| Formula | Space group | Functional | Remark | Result |
|---|---|---|---|---|
| Mo<sub>3</sub>Si<sub>5</sub>C<sub>8</sub> | P3m1 | PBEsol | - | unit cell volume 179.4 Å³; number of formula units Z 1 |
| La<sub>5</sub>Pb<sub>3</sub> | P6<sub>3</sub>/mcm | PET-OMAD-S (machine-learned potential) | doubtful: it relaxed to a cell whose proportions differ from the given one's by over 8% | unit cell volume 531.4 Å³; number of formula units Z 2 |
| BaRe<sub>2</sub>O<sub>8</sub> | P-3m1 | r2SCAN | - | unit cell volume 204.8 Å³; number of atoms in the cell 11 |
| MgH<sub>2</sub>P<sub>2</sub>O<sub>5</sub> | Fdd2 | PBE | - | unit cell volume 1874 Å³; number of atoms in the cell 80 |
| Ga<sub>4</sub>Al<sub>2</sub>PSb<sub>5</sub> | P3m1 | r2SCAN0 | - | unit cell volume (Z = 1) 324.9 Å³ |
| LaB2C6 | P6/mmm | PBEsol | - | unit cell volume (9 atoms) 107.4 Å³ |
| EuZn7Ni8(CN)32 | I-42m | HSEsol | - | unit cell volume 2938 Å³; number of formula units Z 2 |
| TaRhNi<sub>4</sub> | F-43m | rev-vdW-DF2 | - | unit cell volume (Z = 4) 288.9 Å³ |
| Ru<sub>3</sub>Sn<sub>4</sub>Sb<sub>3</sub> | Im-3m | r2SCAN | - | unit cell volume 829.2 Å³; number of formula units Z 4 |
| Ag<sub>3</sub>CoCl<sub>8</sub> | P-3 | r2SCAN+U | - | unit cell volume 292.6 Å³; number of atoms in the cell 12 |
| MgSc2ZrO | P4/mmm | PBEsol | - | unit cell volume 87.34 Å³; number of formula units Z 1; volume per atom 17.47 Å³ |
| CsAlP2Se3S4 | C2 | r2SCAN+rVV10 | - | unit cell volume (Z = 2) 589.2 Å³ |
| Rb<sub>2</sub>ZnSnSe<sub>4</sub> | I-42m | r2SCAN+rVV10 | - | unit cell volume 458.4 Å³; number of formula units Z 2; volume per atom 28.65 Å³ |
| Sr3GeO5 | P4/ncc | HSE06 | - | unit cell volume (Z = 4) 574.6 Å³ |
| Ga<sub>3</sub>AsP<sub>2</sub> | Imm2 | PBEsol | - | unit cell volume 251.2 Å³; number of atoms in the cell 12; volume per atom 20.93 Å³ |
| GdZnSn<sub>2</sub> | P4/nmm | r2SCAN | - | unit cell volume (Z = 2) 188.6 Å³ |
| PbSnMgTe<sub>3</sub> | Imm2 | vdW-DF2 | - | unit cell volume (Z = 2) 425.0 Å³; volume per atom 35.42 Å³ |
| NbReP<sub>2</sub> | Pmm2 | revPBE | - | unit cell volume (4 atoms) 60.64 Å³ |
| zinc-blende SnGe | - | PBEsol | - | unit cell volume 228.0 Å³; number of formula units Z 4 |
| PtCu | P4mm | r2SCAN+SOC | - | unit cell volume (Z = 3) 80.47 Å³ |
| ZrRu5Si4 | P4/mmm | PBEsol | - | unit cell volume (Z = 1) 132.1 Å³ |
| HfZrC | Imma | r2SCAN | - | unit cell volume (24 atoms) 406.8 Å³; volume per atom 16.95 Å³ |
| zinc-blende BSb | - | PBE+D3 | - | unit cell volume (8 atoms) 142.3 Å³ |
| PbHgSeTe | R3m | PBEsol | - | unit cell volume (hexagonal axes, 12 atoms) 332.1 Å³; volume per atom 27.68 Å³ |
| Y2In2Te3Se | R3m | r2SCAN | - | unit cell volume (hexagonal axes) 784.1 Å³; number of formula units Z 3 |
| ordered Ge<sub>0.25</sub>Si<sub>0.75</sub>O<sub>2</sub> | C2/m | r2SCAN | - | unit cell volume (24 atoms) 196.0 Å³ |
| Ca<sub>4</sub>Fe<sub>7</sub>Ni<sub>2</sub>O<sub>17</sub> | P1 | PBE+U | - | unit cell volume (Z = 1) 357.9 Å³; volume per atom 11.93 Å³ |
| La<sub>2</sub>P | Pnnm | r2SCAN | - | unit cell volume 201.5 Å³; number of formula units Z 2; volume per atom 33.58 Å³ |
| NbTeSe | Cm | r2SCAN+D3(BJ)-ATM | - | unit cell volume (18 atoms) 452.7 Å³; volume per atom 25.15 Å³ |
| Gd<sub>3</sub>RuO<sub>7</sub> | Cmcm | r2SCAN+rVV10 | - | unit cell volume (Z = 4) 567.6 Å³; volume per atom 12.90 Å³ |
| chalcopyrite ZnGeP<sub>2</sub> | I-42d | PET-OMAD-S (machine-learned potential) | - | unit cell volume (16 atoms) 315.2 Å³ |
| CoNi<sub>3</sub>Si<sub>4</sub> | R3 | PBEsol | - | unit cell volume (hexagonal axes) 263.1 Å³; number of atoms in the cell 24 |